cubic Co7Ru (Fm-3m); r2SCAN meta-GGA; net moment: 1.81 μB/atom
monoclinic Mg3Ir2P2 (C2/m); r2SCAN meta-GGA; net moment: 0.00 μB/atom
monoclinic Na2CeSbTe4 (P2/m); r²SCAN+rVV10; net moment: 0.12 μB/atom
Na3MnIn3O8 (R-3m); r²SCAN+U; net moment: 0.00 μB/atom
tetragonal ZrMoSi6 (P4/mmm); HISS; net moment: 0.09 μB/atom
rhombohedral NbFe3 (R-3m); r2SCAN meta-GGA; net moment: 1.52 μB/atom
trigonal Co2In3 (P-3m1); GAM; net moment: 0.39 μB/atom
orthorhombic GaAl3O6 (Imma); HSE06 hybrid DFT; net moment: 0.00 μB/atom